Computed values

formula & symmetry & case & functional & remark & result & measured \\
\hline
SrCuTeF & P4/nmm, no. 129 & +1.2% uniaxial strain along [100] & DFT-PBEsol & - & calculated minimum direct energy gap 1.341 eV & - \\
In$_{2}$AlPSb$_{2}$ & I$\bar{4}$m2, no. 119 & on the lattice of In2AlAsSb2 & DFT-PBEsol & doubtful: the gap is so narrow that the bands may be crossed or inverted & calculated minimum direct energy gap 0.043 eV & - \\
LiSrP & P4/nmm, no. 129 & - & r2SCAN+SOC & - & calculated minimum direct energy gap 1.186 eV & - \\
(010)-oriented MgCdO$_{2}$ surface & Pmmn, no. 59 & 9.0 Å film & DFT-HSE06 & - & calculated minimum direct energy gap 3.005 eV & - \\
NaBeN & P63/mmc & - & DFT-HSE06 & - & calculated minimum direct energy gap 2.320 eV & - \\
CsYSe2 & P-3m1 & - & RS-DDH & - & calculated minimum direct energy gap 3.215 eV & - \\
Ba$_{2}$SiGeO$_{6}$ & P2$_{1}$, no. 4 & - & DFT-HSE06 & - & calculated minimum direct energy gap 5.928 eV & - \\
BaSrSb$_{2}$O$_{6}$ & Cm, no. 8 & - & DFT (LDA) & - & calculated minimum direct energy gap 1.763 eV & - \\
ScNaSe$_{2}$ & R3m, no. 160 & on the lattice of ScAgSe2 & DFT-HSE06 & - & calculated minimum direct energy gap 3.207 eV & - \\
YNbSe$_{4}$ & I4$_{1}$/a, no. 88 & - & DFT-PBEsol & - & calculated minimum direct energy gap 0.354 eV & - \\
MgScNO & P4/mmm, no. 123 & -1.2% uniaxial strain along [001] & WC & - & calculated minimum direct energy gap 0.815 eV & - \\
Ge$_{5}$STe$_{4}$ & Imm2, no. 44 & - & DFT-r2SCAN & - & calculated minimum direct energy gap 0.508 eV & - \\
ScSiGeTaO$_{8}$ & I$\bar{4}$m2, no. 119 & - & B3LYP & - & calculated minimum direct energy gap 6.068 eV & - \\
In$_{8}$Al$_{2}$P$_{8}$BiSb & Pm, no. 6 & -2% biaxial strain in the (010) plane & DFT-HSE06 & - & calculated minimum direct energy gap 0.611 eV & - \\
(010)-oriented Ba$_{3}$MoO$_{6}$ surface & C2/m, no. 12 & 12.1 Å film & DFT-r2SCAN & doubtful: the cells may differ in a second way, such as a distortion that only some of them made, so their differences needn't come from the stated change & calculated minimum direct energy gap 2.848 eV & - \\
NiHgC$_{6}$N$_{6}$ & Fm$\bar{3}$m, no. 225 & - & DFT-HSE06 & - & calculated minimum direct energy gap 4.779 eV; hole eff. mass (directional harmonic avg.) 1.085 m₀; isotropic shear modulus μ (Hill approximation) 6.59 GPa; Young's modulus (Voigt–Reuss–Hill average) 18.89 GPa; single-crystal elastic constant C11 62.05 GPa; single-crystal elastic constant C12 38.89 GPa & - \\
Bi4SeSTe4 & Pm & - & sX-LDA & - & calculated minimum direct energy gap 0.830 eV & - \\
SnGe$_{2}$SeTe$_{2}$ & P3m1, no. 156 & - & DFT-HSE06 & - & calculated minimum direct energy gap 0.779 eV; hole eff. mass (directional harmonic avg.) 0.171 m₀ & - \\
chalcopyrite CuGaSe$_{2}$ & - & +1.5% biaxial strain in the (110) plane & HSEsol & - & calculated minimum direct energy gap 1.338 eV; strain energy 3.878 meV/atom; average in-plane normal stress (+ tensile, − compressive) 1.442 GPa & unstrained CuGaSe2 (chalcopyrite, I-42d): band gap 1.7 eV \\
LaSeO$_{3}$F & P$\bar{1}$, no. 2 & -4.5% uniaxial strain along [001], other dimensions held & evGW0@r2SCAN & - & calculated minimum direct energy gap 7.237 eV & - \\
Y2SnTe4 & Cm & at 0.5 GPa & DFT (LDA) & - & calculated minimum direct energy gap 0.803 eV & - \\
PbMgSe$_{2}$ & Amm2, no. 38 & on the lattice of PbCdSe2 & GW (G0W0@r2SCAN) & - & calculated minimum direct energy gap 1.717 eV & - \\
Th$_{2}$NAsO & P3m1, no. 156 & - & DFT-PBEsol & - & calculated minimum direct energy gap 0.964 eV & - \\
Ca$_{3}$CdO$_{4}$ & Pmmm, no. 47 & -1.5% biaxial strain in the (001) plane & v2-sregTM & - & calculated minimum direct energy gap 2.921 eV & - \\